DFT results

With r²SCAN, we obtain for V4AlC2As [No. 187] (remark: metallic, and in good metals electrons carry most of the heat) a bulk over shear modulus of 1.43, a longitudinal sound speed of 8.05 km/s, a transverse sound speed of 4.84 km/s, a mean sound speed of 5.35 km/s, a Debye temperature of 699 K and a minimum lattice thermal conductivity of 1.9 W/(m K).
With r²SCAN, we obtain for NbPt8 [No. 139] (remark: metallic, and in good metals electrons carry most of the heat) a bulk over shear modulus of 3.06, a longitudinal sound speed of 4.43 km/s, a transverse sound speed of 2.11 km/s, a mean sound speed of 2.38 km/s, a Debye temperature of 284 K and a minimum lattice thermal conductivity of 0.78 W/(m K).
Calculations on Ca3NF3 [No. 221] with r²SCAN yield a bulk over shear modulus of 1.43, a longitudinal sound speed of 7.38 km/s, a transverse sound speed of 4.44 km/s, a mean sound speed of 4.91 km/s, a Debye temperature of 585 K and a minimum lattice thermal conductivity of 1.4 W/(m K).
With r2SCAN+rVV10, we obtain for ZnGaAlTe4 [No. 82] a bulk over shear modulus of 1.64, a longitudinal sound speed of 3.58 km/s, a transverse sound speed of 2.07 km/s, a mean sound speed of 2.30 km/s, a Debye temperature of 220 K and a minimum lattice thermal conductivity of 0.44 W/(m K).